Simulation summary

## GaAg3Y (Pmmn, orthorhombic)
r2SCAN meta-GGA results
density of states at the Fermi level: 0.37 per eV per atom

## La5P4Te (Immm)
r2SCAN+rVV10 results
density of states at the Fermi level: 0.23 per eV per atom

## Co3MnTi2 (Cmmm, orthorhombic)
r2SCAN meta-GGA results
density of states at the Fermi level: 0.31 per eV per atom

## IrMn8Mo3 (P3m1, trigonal)
r2SCAN meta-GGA results
density of states at the Fermi level: 0.81 per eV per atom

## Au3Mg4 (R-3m, rhombohedral)
r2SCAN meta-GGA results
density of states at the Fermi level: 0.26 per eV per atom

## Mn5MoNb4 (P4/mmm, tetragonal)
r2SCAN meta-GGA results
density of states at the Fermi level: 0.55 per eV per atom

## AgSr2Si3 (Fddd, orthorhombic)
r2SCAN meta-GGA results
density of states at the Fermi level: 0.18 per eV per atom

## Al2Au4MgLa (R-3m, rhombohedral)
r2SCAN meta-GGA results
density of states at the Fermi level: 0.41 per eV per atom

## Al2Ga2Y (I4/mmm, tetragonal)
r2SCAN meta-GGA results
density of states at the Fermi level: 0.41 per eV per atom

## InGa2Bi2 (P4/mbm)
r2SCAN+rVV10 results
density of states at the Fermi level: 0.40 per eV per atom

## SnPd5Ti6 (Immm, orthorhombic)
r2SCAN meta-GGA results
density of states at the Fermi level: 0.85 per eV per atom

## HfZr3 (Imm2)
r2SCAN meta-GGA results
density of states at the Fermi level: 0.73 per eV per atom

## W2CeSi2C (P4/mmm, tetragonal)
r2SCAN meta-GGA results
density of states at the Fermi level: 0.42 per eV per atom

## GaAuAg14 (Amm2, orthorhombic)
r2SCAN meta-GGA results
density of states at the Fermi level: 0.25 per eV per atom

## FeHfAs (Pnma, orthorhombic)
r2SCAN meta-GGA results
density of states at the Fermi level: 0.39 per eV per atom

## Cu3Pd2Sr3 (Cmcm, orthorhombic)
r2SCAN meta-GGA results
density of states at the Fermi level: 0.35 per eV per atom

## FeNi3Te4 (P-43m, cubic)
r2SCAN meta-GGA results
density of states at the Fermi level: 0.63 per eV per atom

## U2TlSe6 (Immm, orthorhombic)
r2SCAN+rVV10 results
density of states at the Fermi level: 0.14 per eV per atom

## IrRh3Sc4 (I4/mmm, tetragonal)
r2SCAN meta-GGA results
density of states at the Fermi level: 0.27 per eV per atom

## Pb2AgCl6 (P42/mnm, tetragonal)
r2SCAN+rVV10 results
density of states at the Fermi level: 0.61 per eV per atom

## Y4SbS2 (Cmcm, orthorhombic)
r2SCAN meta-GGA results
density of states at the Fermi level: 0.32 per eV per atom

## BiPd6Sr12 (Im-3, cubic)
r2SCAN meta-GGA results
density of states at the Fermi level: 0.60 per eV per atom

## Rh2IrAu (P4/mmm)
r2SCAN meta-GGA results
density of states at the Fermi level: 0.84 per eV per atom

## GaCuLa3Se7 (P63, hexagonal)
r2SCAN+rVV10 results
density of states at the Fermi level: 0.47 per eV per atom